Computed values

| compound | space group | method | result |
|---|---|---|---|
| La2ScVS6 | No. 14 | r²SCAN | depth of the other spin channel's band edge below the valence band maximum 0.54 eV; E_CBM(opposite spin) − E_CBM 0.90 eV |
| ScZr4In5 | No. 123 | r²SCAN | ε_2^inter(0.5 eV) 35; ε_2^inter(0.75 eV) 22; ε_2^inter(1 eV) 15; ε_2^inter(1.25 eV) 18; ε_2^inter(1.5 eV) 19; ε_2^inter(2 eV) 16 |